DFT results

tetragonal KN3 (I4/mcm) was studied in DFT (r2SCAN), where its unit cell volume equals 261.1 Å³ and its number of formula units Z equals 4. rutile TiO2 (P42/mnm) was studied in GFN1-xTB (tight binding), where its unit cell volume (Z = 2) equals 55.58 Å³. rhombohedral InSnTe (R$\bar{3}$m) was studied in DFT (LDA), where its unit cell volume (hexagonal axes, 18 atoms) equals 616.4 Å³. CaGeP2 (I-42d) was studied in r²SCAN-L, where its unit cell volume equals 366.6 Å³ and its number of formula units Z equals 4. Within DFT (PBEsol), rhombohedral SrPt$_{2}$Al (R$\bar{3}$m) is found to have a unit cell volume (hexagonal axes, 12 atoms) of 257.6 Å³ and a volume per atom of 21.47 Å³. tetragonal ordered Mg$_{0.5}$Zn$_{0.5}$Te (I$\bar{4}$2d) was studied in DFT (r2SCAN), where its unit cell volume (16 atoms) equals 498.1 Å³. Within PET-OMat-S (machine-learned potential), tetragonal NbSi$_{4}$C$_{5}$ (I$\bar{4}$m2) is found to have a unit cell volume (Z = 2) of 225.1 Å³ and a volume per atom of 11.25 Å³. ZnSe6 (C2) was studied in r²SCAN+rVV10, where its unit cell volume (14 atoms) equals 340.6 Å³ and its volume per atom equals 24.33 Å³.